Computed values

crystal  space group  case  theory  remark  result
Cd3(AsO4)2  P21/c  Mo on As's site, site 4e at 0.39 0.09 0.19, in the growth that favours it most  r2SCAN with HSE06 band edges  further charges may be stable  formation energy at the VBM for charge state +1 -2.56 eV; formation energy at the VBM for charge state 0 0.91 eV
ekanite (Ca2ThSi8O20)  -  Va_Ca, at the allowed chemical potentials that minimize its formation energy  r2SCAN with HSE06 band edges  further charges may be stable  formation energy at the VBM for charge state -1 5.68 eV; formation energy at the VBM for charge state -2 8.44 eV
Fr3Lu(PO4)2  P-3m1  Hf_Lu, at the allowed chemical potentials that minimize its formation energy  r2SCAN with HSE06 band edges  further charges may be stable  formation energy at the VBM for charge state +1 -3.61 eV
Mg3BN3  P63/mmc  H_i, at the allowed chemical potentials that minimize its formation energy  r2SCAN with HSE06 band edges  -  formation energy at the VBM for charge state +1 -0.89 eV; formation energy at the VBM for charge state -1 3.42 eV
Ag5CsTe3  P4_2/mnm, No. 136  neodymium replacing silver, at (0.18, 0.82, 0), Wyckoff 4g, synthesis conditions most conducive to this defect  r2SCAN+rVV10 with HSE06 band edges  further charges may be stable  formation energy at the VBM for charge state +2 1.05 eV; formation energy at the VBM for charge state +1 1.53 eV; formation energy at the VBM for charge state 0 2.04 eV
Ag2VO2(AsO4)  P-1  As_i, at the allowed chemical potentials that minimize its formation energy  r2SCAN with HSE06 band edges  further charges may be stable  formation energy at the VBM for charge state +3 -2.25 eV; formation energy at the VBM for charge state +1 0.60 eV; formation energy at the VBM for charge state 0 3.14 eV; formation energy at the VBM for charge state -1 5.26 eV
Cu2ZnGeTe4  I-4  Li_Zn, at the allowed chemical potentials that minimize its formation energy  r2SCAN+rVV10 with HSE06 band edges  -  formation energy at the VBM for charge state 0 0.47 eV; formation energy at the VBM for charge state -1 0.49 eV
Sc2Se3  Fddd  Sc_i, at the allowed chemical potentials that minimize its formation energy  r2SCAN with HSE06 band edges  further charges may be stable  formation energy at the VBM for charge state +3 -3.60 eV; formation energy at the VBM for charge state +2 -2.28 eV; formation energy at the VBM for charge state +1 -0.88 eV; formation energy at the VBM for charge state 0 0.56 eV
CdZn3Se4  P-4m2  H_i, at the allowed chemical potentials that minimize its formation energy  r2SCAN+rVV10 with HSE06 band edges  -  formation energy at the VBM for charge state +1 0.88 eV; formation energy at the VBM for charge state 0 2.87 eV; formation energy at the VBM for charge state -1 3.91 eV
Y(BH4)3  Fm-3c  Va_H, chemical potentials set by the host's decomposition products  r2SCAN with HSE06 band edges  -  formation energy at the VBM for charge state +1 -2.20 eV; formation energy at the VBM for charge state 0 1.64 eV; formation energy at the VBM for charge state -1 7.03 eV
SrMgGe  Pnma  Mg_i, at the allowed chemical potentials that minimize its formation energy  r2SCAN with HSE06 band edges  further charges may be stable  formation energy at the VBM for charge state +2 2.22 eV; formation energy at the VBM for charge state +1 2.59 eV; formation energy at the VBM for charge state 0 2.97 eV
CaH2P2O7  C2/c  N_O, lattice site 4e (0, 0.53, 0.25), growth environment where the defect forms most readily  r2SCAN with HSE06 band edges  -  formation energy at the VBM for charge state +3 0.40 eV; formation energy at the VBM for charge state +2 1.21 eV; formation energy at the VBM for charge state 0 3.48 eV; formation energy at the VBM for charge state -1 6.21 eV
KCuZrS3  Cmcm  interstitial S, in the growth that favours it most  r2SCAN with HSE06 band edges  further charges may be stable  formation energy at the VBM for charge state 0 1.55 eV; formation energy at the VBM for charge state -1 3.16 eV; formation energy at the VBM for charge state -2 4.74 eV
RbKS  Pnma  Va_S, at the allowed chemical potentials that minimize its formation energy  r2SCAN+rVV10 with HSE06 band edges  further charges may be stable  formation energy at the VBM for charge state +2 -2.86 eV; formation energy at the VBM for charge state +1 -1.73 eV; formation energy at the VBM for charge state 0 0.87 eV
WMoSe4  Cmm2  F on Se's site, site 4e at 0 0.12 0.33, in the growth that favours it most  r2SCAN+rVV10 with HSE06 band edges  -  formation energy at the VBM for charge state +1 0.87 eV; formation energy at the VBM for charge state 0 1.64 eV; formation energy at the VBM for charge state -1 3.03 eV
alpha-AgGaO2  R-3m  Va_Ga, chemical potentials set by the host's decomposition products  r2SCAN with HSE06 band edges  -  formation energy at the VBM for charge state +1 5.97 eV; formation energy at the VBM for charge state -2 6.86 eV; formation energy at the VBM for charge state -3 7.91 eV
ZnCN2  I-42d  Al_Zn, chemical potentials set by the host's decomposition products  r2SCAN with HSE06 band edges  further charges may be stable  formation energy at the VBM for charge state +1 -1.28 eV; formation energy at the VBM for charge state 0 2.26 eV; formation energy at the VBM for charge state -1 6.03 eV; formation energy at the VBM for charge state -2 10.96 eV; formation energy at the VBM for charge state -3 15.73 eV
BaYCuTe3  Cmcm  Mg_Y, at the allowed chemical potentials that minimize its formation energy  r2SCAN+rVV10 with HSE06 band edges  -  formation energy at the VBM for charge state 0 0.62 eV; formation energy at the VBM for charge state -1 0.65 eV
CdGaAsS  R3m  Ga_Cd, at the allowed chemical potentials that minimize its formation energy  r2SCAN with HSE06 band edges  -  formation energy at the VBM for charge state +1 -0.69 eV; formation energy at the VBM for charge state 0 0.69 eV
Ba2PtZrO6  Fm-3m  F_O, at the allowed chemical potentials that minimize its formation energy  r2SCAN with HSE06 band edges  -  formation energy at the VBM for charge state +1 -0.20 eV; formation energy at the VBM for charge state 0 1.92 eV; formation energy at the VBM for charge state -1 4.99 eV
MgZn7O8  Cm  O_i, at the allowed chemical potentials that minimize its formation energy  r2SCAN with HSE06 band edges  further charges may be stable  formation energy at the VBM for charge state +1 2.14 eV; formation energy at the VBM for charge state 0 2.94 eV; formation energy at the VBM for charge state -1 5.53 eV; formation energy at the VBM for charge state -2 8.08 eV
Bi12SiO20  I23  Cl_O, 8c position, (x, y, z) = (0.2, 0.2, 0.2), growth chemical potentials minimizing the defect's E_form  r2SCAN with HSE06 band edges  further charges may be stable  formation energy at the VBM for charge state +1 -0.68 eV
MgBeSe2  I-42d  Er_Mg, at the allowed chemical potentials that minimize its formation energy  r2SCAN with HSE06 band edges  further charges may be stable  formation energy at the VBM for charge state +1 -0.68 eV; formation energy at the VBM for charge state 0 2.41 eV; formation energy at the VBM for charge state -1 6.09 eV; formation energy at the VBM for charge state -2 10.44 eV
Cd2(SO4)(OH)2  C2/c  Va_O, at (0.18, 0.13, 0.8), Wyckoff 8f, defect E_form minimized over allowed chemical potentials  r2SCAN with HSE06 band edges  further charges may be stable  formation energy at the VBM for charge state +2 -2.68 eV; formation energy at the VBM for charge state +1 0.38 eV; formation energy at the VBM for charge state 0 1.62 eV
wurtz-stannite Cu2MgSiSe4  -  Va_Cu, at the allowed chemical potentials that minimize its formation energy  r2SCAN with HSE06 band edges  -  formation energy at the VBM for charge state 0 0.92 eV; formation energy at the VBM for charge state -1 1.03 eV
chalcopyrite ZnSnP2  I-42d  O on P's site, in the growth that favours it most  r2SCAN with HSE06 band edges  further charges may be stable  formation energy at the VBM for charge state +1 1.19 eV; formation energy at the VBM for charge state -1 3.02 eV; formation energy at the VBM for charge state -2 4.88 eV; formation energy at the VBM for charge state -3 6.87 eV
K3B6O10Br  R3m  Ba_K, at the allowed chemical potentials that minimize its formation energy  r2SCAN with HSE06 band edges  -  formation energy at the VBM for charge state +1 -3.34 eV; formation energy at the VBM for charge state 0 2.18 eV; formation energy at the VBM for charge state -1 8.59 eV
BaZn3V2O8(OH)2  R-3m  N_O, 6c position, (x, y, z) = (0, 0, 0.21), growth chemical potentials minimizing the defect's E_form  r2SCAN with HSE06 band edges  By its imaginary polar vibration the perfect crystal would distort at 0 K, and these numbers are for the undistorted form  formation energy at the VBM for charge state 0 3.48 eV; formation energy at the VBM for charge state -1 5.18 eV
Ba3Sc4O9  R-3m  Sc vacancy, site 6c at 0 0 0.28, in the growth that favours it most  r2SCAN with HSE06 band edges  further charges may be stable  formation energy at the VBM for charge state -3 8.57 eV
HgGa4P4Se  R3m  Va_Hg, at the allowed chemical potentials that minimize its formation energy  r2SCAN with HSE06 band edges  further charges may be stable  formation energy at the VBM for charge state +1 1.93 eV; formation energy at the VBM for charge state 0 1.69 eV; formation energy at the VBM for charge state -1 1.77 eV; formation energy at the VBM for charge state -2 1.98 eV
BaP8  P-1  Ge_P, 2i site, fractional coordinates 0.1, 0.73, 0.96, growth regime where this defect forms most readily  r2SCAN with HSE06 band edges  -  formation energy at the VBM for charge state +1 0.72 eV; formation energy at the VBM for charge state 0 0.93 eV; formation energy at the VBM for charge state -1 1.36 eV
Ge3TeSe2  P3m1  Se_i, at the allowed chemical potentials that minimize its formation energy  r2SCAN+rVV10 with HSE06 band edges  further charges may be stable  formation energy at the VBM for charge state 0 2.15 eV; formation energy at the VBM for charge state -1 3.16 eV; formation energy at the VBM for charge state -2 3.24 eV